Simulation summary

orthorhombic ordered Ba0.5Sr0.5PtGa2 (Amm2, orthorhombic); DFT-r2SCAN; EFG V_zz (Ba): -12.6 ×10²¹ V/m²; asymmetry parameter of the electric field gradient at Ba: 0.78; absolute value of eQV_zz/h at the barium nucleus: 72.1 MHz; highest-frequency Ba NQR line: 39.6 MHz; EFG V_zz (Sr): -7.43 ×10²¹ V/m²; asymmetry parameter of the electric field gradient at Sr: 0.96
Ba3Zn2Ga2 (C2/m); DFT-r2SCAN; EFG V_zz (Zn): 8.30 ×10²¹ V/m²; asymmetry parameter of the electric field gradient at Zn: 0.21; absolute value of eQV_zz/h at the zinc nucleus: 24.5 MHz; highest-frequency Zn NQR line: 7.28 MHz; EFG V_zz (Ga): -4.02 ×10²¹ V/m²; asymmetry parameter of the electric field gradient at Ga: 0.61
orthorhombic Zn2NiAc (Cmcm, orthorhombic); DFT-r2SCAN; EFG V_zz (Zn): 4.49 ×10²¹ V/m²; asymmetry parameter of the electric field gradient at Zn: 0.24; absolute value of eQV_zz/h at the zinc nucleus: 13.2 MHz; highest-frequency Zn NQR line: 3.93 MHz
triclinic FrHI4 (P-1, triclinic); r2SCAN+rVV10; EFG V_zz (Fr): -4.49 ×10²¹ V/m²; asymmetry parameter of the electric field gradient at Fr: 0.44; EFG V_zz (H): 1.01 ×10²¹ V/m²; asymmetry parameter of the electric field gradient at H: 0.03; absolute value of eQV_zz/h at the hydrogen nucleus: 0.070 MHz; highest-frequency H NQR line: 0.053 MHz
tetragonal Pd7CaSb2 (I4/mmm, tetragonal); DFT-r2SCAN; EFG V_zz (Ca): -0.31 ×10²¹ V/m²; asymmetry parameter of the electric field gradient at Ca: 0.00; absolute value of eQV_zz/h at the calcium nucleus: 0.301 MHz; highest-frequency Ca NQR line: 0.065 MHz; EFG V_zz (Sb): -5.60 ×10²¹ V/m²; asymmetry parameter of the electric field gradient at Sb: 0.00
orthorhombic CoScB4 (Pbam, orthorhombic); DFT-r2SCAN; EFG V_zz (Sc): -0.62 ×10²¹ V/m²; asymmetry parameter of the electric field gradient at Sc: 0.63; absolute value of eQV_zz/h at the scandium nucleus: 3.30 MHz; highest-frequency Sc NQR line: 0.677 MHz; EFG V_zz (Co): 3.97 ×10²¹ V/m²; asymmetry parameter of the electric field gradient at Co: 0.55
orthorhombic CoCu2GdRa2O7 (Pmmm, orthorhombic); r2SCAN+U; EFG V_zz (Ra): -18.2 ×10²¹ V/m²; asymmetry parameter of the electric field gradient at Ra: 0.56; EFG V_zz (Gd): -4.76 ×10²¹ V/m²; asymmetry parameter of the electric field gradient at Gd: 0.30; absolute value of eQV_zz/h at the gadolinium nucleus: 146 MHz; highest-frequency Gd NQR line: 74.1 MHz
orthorhombic Al4NiCa (Pmma, orthorhombic); DFT-r2SCAN; EFG V_zz (Ca): 1.95 ×10²¹ V/m²; asymmetry parameter of the electric field gradient at Ca: 0.71; absolute value of eQV_zz/h at the calcium nucleus: 1.92 MHz; highest-frequency Ca NQR line: 0.390 MHz; EFG V_zz (Ni): 1.48 ×10²¹ V/m²; asymmetry parameter of the electric field gradient at Ni: 0.70
tetragonal AlZrRh2 (P4/mmm, tetragonal); DFT-r2SCAN; EFG V_zz (Al): -0.70 ×10²¹ V/m²; asymmetry parameter of the electric field gradient at Al: 0.00; absolute value of eQV_zz/h at the aluminum nucleus: 2.48 MHz; highest-frequency Al NQR line: 0.743 MHz
monoclinic Ba6P2NS (P2_1/c, monoclinic); r2SCAN+rVV10; EFG V_zz (S): -1.49 ×10²¹ V/m²; asymmetry parameter of the electric field gradient at S: 0.98; absolute value of eQV_zz/h at the sulfur nucleus: 2.49 MHz; highest-frequency S NQR line: 1.43 MHz
tetragonal ordered AgIn0.5Al0.5 (P4/mmm, tetragonal); DFT-r2SCAN; EFG V_zz (Al): -0.57 ×10²¹ V/m²; asymmetry parameter of the electric field gradient at Al: 0.00; absolute value of eQV_zz/h at the aluminum nucleus: 2.02 MHz; highest-frequency Al NQR line: 0.605 MHz
orthorhombic CeNaP2O7 (Pnma, orthorhombic); r2SCAN+U; EFG V_zz (Na): -0.74 ×10²¹ V/m²; asymmetry parameter of the electric field gradient at Na: 0.31; absolute value of eQV_zz/h at the sodium nucleus: 1.85 MHz; highest-frequency Na NQR line: 0.939 MHz
orthorhombic IrMo2Ti3 (Cmmm, orthorhombic); DFT-r2SCAN; EFG V_zz (Mo): -0.65 ×10²¹ V/m²; absolute value of eQV_zz/h at the molybdenum nucleus: 0.347 MHz; highest-frequency Mo NQR line: 0.102 MHz
monoclinic Mo2Hf4C3As3 (C2/c, monoclinic); DFT-r2SCAN; EFG V_zz (Mo): -1.07 ×10²¹ V/m²; asymmetry parameter of the electric field gradient at Mo: 0.69; absolute value of eQV_zz/h at the molybdenum nucleus: 0.571 MHz; highest-frequency Mo NQR line: 0.159 MHz
tetragonal FeTi10Sb5 (I422, tetragonal); DFT-r2SCAN; EFG V_zz (Fe): 1.74 ×10²¹ V/m²; asymmetry parameter of the electric field gradient at Fe: 0.14
hexagonal Zr8Hf (P6/mmm, hexagonal); DFT-r2SCAN; EFG V_zz (Hf): -6.06 ×10²¹ V/m²; asymmetry parameter of the electric field gradient at Hf: 0.00; absolute value of eQV_zz/h at the hafnium nucleus: 493 MHz; highest-frequency Hf NQR line: 106 MHz
tetragonal Al2ZnAu2CuSc2 (P-4m2, tetragonal); DFT-r2SCAN; EFG V_zz (Al): -0.20 ×10²¹ V/m²; asymmetry parameter of the electric field gradient at Al: 0.47; absolute value of eQV_zz/h at the aluminum nucleus: 0.694 MHz; highest-frequency Al NQR line: 0.200 MHz
monoclinic VAgTeO5 (P2_1/c, monoclinic); DFT-r2SCAN; EFG V_zz (Ag): -3.51 ×10²¹ V/m²; asymmetry parameter of the electric field gradient at Ag: 0.22; EFG V_zz (V): -2.61 ×10²¹ V/m²; asymmetry parameter of the electric field gradient at V: 0.90; absolute value of eQV_zz/h at the vanadium nucleus: 3.28 MHz; highest-frequency V NQR line: 0.642 MHz
Zr3Pd12Al (P4/mmm); DFT-r2SCAN; EFG V_zz (Al): -0.11 ×10²¹ V/m²; asymmetry parameter of the electric field gradient at Al: 0.00; absolute value of eQV_zz/h at the aluminum nucleus: 0.385 MHz; highest-frequency Al NQR line: 0.116 MHz
trigonal Zn8LaCa3 (P3m1, trigonal); DFT-r2SCAN; EFG V_zz (La): 2.55 ×10²¹ V/m²; asymmetry parameter of the electric field gradient at La: 0.00; absolute value of eQV_zz/h at the lanthanum nucleus: 12.7 MHz; highest-frequency La NQR line: 2.72 MHz
Bi3CuO6 (P21); r2SCAN+U; EFG V_zz (Cu): -7.99 ×10²¹ V/m²; asymmetry parameter of the electric field gradient at Cu: 0.15; absolute value of eQV_zz/h at the copper nucleus: 42.5 MHz; highest-frequency Cu NQR line: 21.3 MHz
C13H8N2O5 (Fdd2); r2SCAN+rVV10; EFG V_zz (N): -2.52 ×10²¹ V/m²; asymmetry parameter of the electric field gradient at N: 0.02; absolute value of eQV_zz/h at the nitrogen nucleus: 1.24 MHz; highest-frequency N NQR line: 0.940 MHz
cubic Sn2Ca6ON (Fm-3m, cubic); DFT-r2SCAN; EFG V_zz (N): 0.00 ×10²¹ V/m²
trigonal NiSiF6 (P-31c, trigonal); r2SCAN+U; EFG V_zz (Ni): 0.27 ×10²¹ V/m²; asymmetry parameter of the electric field gradient at Ni: 0.00; absolute value of eQV_zz/h at the nickel nucleus: 1.04 MHz; highest-frequency Ni NQR line: 0.520 MHz; EFG V_zz (Si): -0.165 ×10²¹ V/m²; asymmetry parameter of the electric field gradient at Si: 0.00